Simulation summary

BrClErH (#164) by r2SCAN+rVV10 shifted to the HSE06 gap → refractive index in the long-wavelength limit 2.03, high-frequency dielectric constant 4.11, real refractive index (589 nm) 2.08, long-wavelength birefringence 0.086, double refraction for 589 nm light 0.099, Abbe number 29
yttrium indium gallium sulfide YInGa2S6 (#15) by r2SCAN shifted to the HSE06 gap → refractive index in the long-wavelength limit 2.45, high-frequency dielectric constant 5.99, real refractive index (589 nm) 2.62, long-wavelength birefringence 0.053, double refraction for 589 nm light 0.076, energy at which direct absorption first reaches 1 per micrometre 2.55 eV
Cs3I4Re3S4 (#225) by r2SCAN+rVV10 shifted to the HSE06 gap → refractive index in the long-wavelength limit 2.26, high-frequency dielectric constant 5.09, real refractive index (589 nm) 2.39, Abbe number 11, energy at which direct absorption first reaches 1 per micrometre 3.46 eV, computed absorption onset relative to the band gap 0.18 eV
Ba2PbCeO6 (R-3) by r2SCAN shifted to the HSE06 gap → refractive index in the long-wavelength limit 2.12, high-frequency dielectric constant 4.48, real refractive index (589 nm) 2.19, long-wavelength birefringence 0.029, double refraction for 589 nm light 0.031, Abbe number 21
potassium cerium molybdenum oxide KCeMo2O8 (#164) by r2SCAN+U shifted to the HSE06 gap → refractive index in the long-wavelength limit 1.76, high-frequency dielectric constant 3.10, real refractive index (589 nm) 1.79, long-wavelength birefringence 0.050, double refraction for 589 nm light 0.052, Abbe number 34
sodium trihydroxozincate (#106) by r2SCAN shifted to the HSE06 gap → refractive index in the long-wavelength limit 1.57, high-frequency dielectric constant 2.46, real refractive index (589 nm) 1.59, long-wavelength birefringence 0.015, double refraction for 589 nm light 0.016, Abbe number 52
C7H3NO4Pb (#14) by r2SCAN+rVV10 shifted to the HSE06 gap → refractive index in the long-wavelength limit 1.88, high-frequency dielectric constant 3.52, real refractive index (589 nm) 1.93, long-wavelength birefringence 0.244, double refraction for 589 nm light 0.265, Abbe number 23
PbSnTeO6 (P-31c) by r2SCAN shifted to the HSE06 gap → refractive index in the long-wavelength limit 1.99, high-frequency dielectric constant 3.97, real refractive index (589 nm) 2.05, long-wavelength birefringence 0.004, double refraction for 589 nm light 0.005, Abbe number 24
C7H10N2 (#14) by r2SCAN+rVV10 shifted to the HSE06 gap → refractive index in the long-wavelength limit 1.76, high-frequency dielectric constant 3.11, real refractive index (589 nm) 1.81, long-wavelength birefringence 0.193, double refraction for 589 nm light 0.224, Abbe number 20
ZnMn3O10 (P1) by r2SCAN+U+rVV10 shifted to the HSE06 gap → refractive index in the long-wavelength limit 2.05, high-frequency dielectric constant 4.21, real refractive index (589 nm) 2.14, long-wavelength birefringence 0.320, double refraction for 589 nm light 0.364, Abbe number 16
Cl9Cs2RbSb2 (#164) by r2SCAN+rVV10 shifted to the HSE06 gap → refractive index in the long-wavelength limit 2.00, high-frequency dielectric constant 3.98, real refractive index (589 nm) 2.13, long-wavelength birefringence 0.001, double refraction for 589 nm light 0.011, Abbe number 8.3
indium tantalum oxide InTa3O9 (#11) by r2SCAN shifted to the HSE06 gap → refractive index in the long-wavelength limit 2.17, high-frequency dielectric constant 4.70, real refractive index (589 nm) 2.23, long-wavelength birefringence 0.051, double refraction for 589 nm light 0.062, Abbe number 27
C10H10B2N4 (#11) by r2SCAN+rVV10 shifted to the HSE06 gap → refractive index in the long-wavelength limit 1.79, high-frequency dielectric constant 3.20, real refractive index (589 nm) 1.83, long-wavelength birefringence 0.365, double refraction for 589 nm light 0.404, Abbe number 25
barium zinc tantalate (#164) by r2SCAN shifted to the HSE06 gap → refractive index in the long-wavelength limit 2.06, high-frequency dielectric constant 4.26, real refractive index (589 nm) 2.11, long-wavelength birefringence 0.014, double refraction for 589 nm light 0.016, Abbe number 36
Bi2O21S6 (#2) by r2SCAN shifted to the HSE06 gap+SOC → refractive index in the long-wavelength limit 1.76, high-frequency dielectric constant 3.08, real refractive index (589 nm) 1.78, long-wavelength birefringence 0.036, double refraction for 589 nm light 0.040, Abbe number 37
sodium manganese rhodium sulfide Na3MnRh2S6 (#12) by r2SCAN shifted to the HSE06 gap → refractive index in the long-wavelength limit 3.06, high-frequency dielectric constant 9.37, real refractive index (589 nm) 3.37, long-wavelength birefringence 0.681, double refraction for 589 nm light 1.649, energy at which direct absorption first reaches 1 per micrometre 1.07 eV
Cs2Ba(O2)2 (I-42d) by r2SCAN shifted to the HSE06 gap → refractive index in the long-wavelength limit 1.73, high-frequency dielectric constant 2.99, real refractive index (589 nm) 1.76, long-wavelength birefringence 0.067, double refraction for 589 nm light 0.067, Abbe number 35
C13H9AuCl3N (#2) by r2SCAN+rVV10 shifted to the HSE06 gap → refractive index in the long-wavelength limit 2.05, high-frequency dielectric constant 4.18, real refractive index (589 nm) 2.21, long-wavelength birefringence 0.410, double refraction for 589 nm light 0.487, energy at which direct absorption first reaches 1 per micrometre 2.87 eV
tetragonal SrHfO3 (I4/mcm) by r2SCAN shifted to the HSE06 gap → refractive index in the long-wavelength limit 1.96, high-frequency dielectric constant 3.82, real refractive index (589 nm) 1.99, long-wavelength birefringence 0.020, double refraction for 589 nm light 0.021, Abbe number 44
Sr5V3O12F (P63/m) by r2SCAN shifted to the HSE06 gap → refractive index in the long-wavelength limit 1.85, high-frequency dielectric constant 3.42, real refractive index (589 nm) 1.89, long-wavelength birefringence 0.001, double refraction for 589 nm light 0.001, Abbe number 34 [lab value: refractive index 1.8416 (at 589 nm, least principal value)]
Cl4OOsRb (#12) by r2SCAN+rVV10 shifted to the HSE06 gap → refractive index in the long-wavelength limit 2.53, high-frequency dielectric constant 6.38, long-wavelength birefringence 1.013, double refraction for 589 nm light 3.640, energy at which direct absorption first reaches 1 per micrometre 1.51 eV
europium zinc chloride EuZnCl4 (#88) by r2SCAN+rVV10 shifted to the HSE06 gap → refractive index in the long-wavelength limit 1.78, high-frequency dielectric constant 3.17, real refractive index (589 nm) 1.81, long-wavelength birefringence 0.015, double refraction for 589 nm light 0.018, Abbe number 29
cryolite-type sodium hexafluoroferrate by r2SCAN+U shifted to the HSE06 gap → refractive index in the long-wavelength limit 1.42, high-frequency dielectric constant 2.02, real refractive index (589 nm) 1.43, long-wavelength birefringence 0.005, double refraction for 589 nm light 0.005, Abbe number 54
BrCuP4S3 (#2) by r2SCAN+rVV10 shifted to the HSE06 gap → refractive index in the long-wavelength limit 2.43, high-frequency dielectric constant 5.89, real refractive index (589 nm) 2.57, long-wavelength birefringence 0.213, double refraction for 589 nm light 0.259, Abbe number 12
C9H11BrN2O3 (#2) by r2SCAN+rVV10 shifted to the HSE06 gap → refractive index in the long-wavelength limit 1.73, high-frequency dielectric constant 2.99, real refractive index (589 nm) 1.77, long-wavelength birefringence 0.306, double refraction for 589 nm light 0.348, Abbe number 25
Ga(SO4)F (P-1) by r2SCAN shifted to the HSE06 gap → refractive index in the long-wavelength limit 1.62, high-frequency dielectric constant 2.61, real refractive index (589 nm) 1.63, long-wavelength birefringence 0.017, double refraction for 589 nm light 0.019, Abbe number 81
rubidium magnesium bromide RbMgBr3 (#194) by r2SCAN+rVV10 shifted to the HSE06 gap → refractive index in the long-wavelength limit 1.76, high-frequency dielectric constant 3.09, real refractive index (589 nm) 1.79, long-wavelength birefringence 0.004, double refraction for 589 nm light 0.004, Abbe number 38
actinium protactinium neptunium oxide AcPa2NpO8 (#119) by r2SCAN shifted to the HSE06 gap → refractive index in the long-wavelength limit 2.62, high-frequency dielectric constant 6.84, real refractive index (589 nm) 1.73, long-wavelength birefringence 0.128, double refraction for 589 nm light 0.171, energy at which direct absorption first reaches 1 per micrometre 1.13 eV
PbBrCl (Pnma) by r2SCAN+rVV10 shifted to the HSE06 gap → refractive index in the long-wavelength limit 2.31, high-frequency dielectric constant 5.36, real refractive index (589 nm) 2.42, long-wavelength birefringence 0.037, double refraction for 589 nm light 0.043, Abbe number 17
C10H16Br4Se (C2/c) by r2SCAN+rVV10 shifted to the HSE06 gap → refractive index in the long-wavelength limit 1.88, high-frequency dielectric constant 3.55, real refractive index (589 nm) 1.95, long-wavelength birefringence 0.336, double refraction for 589 nm light 0.438, Abbe number 17
F9O3V4 (#1) by r2SCAN+U shifted to the HSE06 gap → refractive index in the long-wavelength limit 1.93, high-frequency dielectric constant 3.71, real refractive index (589 nm) 2.09, long-wavelength birefringence 0.293, double refraction for 589 nm light 0.428, energy at which direct absorption first reaches 1 per micrometre 2.67 eV
barium magnesium fluoride BaMg2F8 (#12) by r2SCAN shifted to the HSE06 gap → refractive index in the long-wavelength limit 1.51, high-frequency dielectric constant 2.28, real refractive index (589 nm) 1.53, long-wavelength birefringence 0.179, double refraction for 589 nm light 0.204, Abbe number 36